Computed values

According to DFT (r2SCAN), Sc4NiRh2Zn (No. 166) has a zinc electric field gradient (Vzz) of -0.29 ×10²¹ V/m², a Zn quadrupolar asymmetry parameter ηQ of 0.00, a size of the Zn NMR quadrupolar coupling CQ of 0.859 MHz and a max. NQR freq. (Zn) of 0.258 MHz.
At the DFT (r2SCAN) level, Ba4Zn2Al3 (No. 12) shows a zinc electric field gradient (Vzz) of -3.63 ×10²¹ V/m², a size of the Zn NMR quadrupolar coupling CQ of 10.7 MHz and a max. NQR freq. (Zn) of 3.16 MHz.
At the DFT (r2SCAN) level, ZrAs2 (zirconium diarsenide) (No. 62) shows a zirconium electric field gradient (Vzz) of -1.84 ×10²¹ V/m², a Zr quadrupolar asymmetry parameter ηQ of 0.66, a size of the Zr NMR quadrupolar coupling CQ of 7.83 MHz and a max. NQR freq. (Zr) of 2.19 MHz.
According to r²SCAN+U, BaSr7MnTi7O24 (No. 160) has a barium electric field gradient (Vzz) of -0.60 ×10²¹ V/m², a Ba quadrupolar asymmetry parameter ηQ of 0.00, a size of the Ba NMR quadrupolar coupling CQ of 3.43 MHz, a max. NQR freq. (Ba) of 1.71 MHz, a manganese electric field gradient (Vzz) of 0.101 ×10²¹ V/m² and a Mn quadrupolar asymmetry parameter ηQ of 0.00.
According to DFT (r2SCAN), NiZn2Al (P63/mmc) has a nickel electric field gradient (Vzz) of -2.76 ×10²¹ V/m², a Ni quadrupolar asymmetry parameter ηQ of 0.00, a size of the Ni NMR quadrupolar coupling CQ of 10.8 MHz, a max. NQR freq. (Ni) of 5.41 MHz, a zinc electric field gradient (Vzz) of -2.66 ×10²¹ V/m² and a Zn quadrupolar asymmetry parameter ηQ of 0.00.
At the DFT (r2SCAN) level, Y2RhAu (Amm2) shows a rhodium electric field gradient (Vzz) of -5.32 ×10²¹ V/m² and a Rh quadrupolar asymmetry parameter ηQ of 0.23.
According to r²SCAN+U, Sr5FeMo4O15 (No. 1) has an iron electric field gradient (Vzz) of 3.03 ×10²¹ V/m² and a Fe quadrupolar asymmetry parameter ηQ of 0.21.
At the DFT (r2SCAN) level, MgCd(AsO4)F (No. 15) shows an arsenic electric field gradient (Vzz) of -1.41 ×10²¹ V/m², an As quadrupolar asymmetry parameter ηQ of 0.79, a size of the As NMR quadrupolar coupling CQ of 10.6 MHz, a max. NQR freq. (As) of 5.85 MHz, a fluorine electric field gradient (Vzz) of -5.35 ×10²¹ V/m² and a F quadrupolar asymmetry parameter ηQ of 0.32.
According to DFT (r2SCAN), Zr3NbBi (C2/m) has a niobium electric field gradient (Vzz) of -5.09 ×10²¹ V/m², a Nb quadrupolar asymmetry parameter ηQ of 0.85, a size of the Nb NMR quadrupolar coupling CQ of 39.4 MHz, a max. NQR freq. (Nb) of 6.16 MHz, a bismuth electric field gradient (Vzz) of 14.1 ×10²¹ V/m² and a Bi quadrupolar asymmetry parameter ηQ of 0.22.
At the r²SCAN+rVV10 level, Sr2GeTe4 (No. 40) shows a germanium electric field gradient (Vzz) of 1.33 ×10²¹ V/m², a Ge quadrupolar asymmetry parameter ηQ of 0.76, a size of the Ge NMR quadrupolar coupling CQ of 6.30 MHz and a max. NQR freq. (Ge) of 0.998 MHz.
At the r²SCAN+U level, CsW(PO4)2 (No. 12) shows a cesium electric field gradient (Vzz) of -4.12 ×10²¹ V/m², a Cs quadrupolar asymmetry parameter ηQ of 0.99, a size of the Cs NMR quadrupolar coupling CQ of 0.341 MHz, a max. NQR freq. (Cs) of 0.065 MHz, a tungsten electric field gradient (Vzz) of -28.1 ×10²¹ V/m² and a W quadrupolar asymmetry parameter ηQ of 0.40.
At the DFT (r2SCAN) level, Y3AuN (No. 221) shows an yttrium electric field gradient (Vzz) of -15.8 ×10²¹ V/m², an Y quadrupolar asymmetry parameter ηQ of 0.00, a gold electric field gradient (Vzz) of 0.00 ×10²¹ V/m² and a nitrogen electric field gradient (Vzz) of 0.00 ×10²¹ V/m².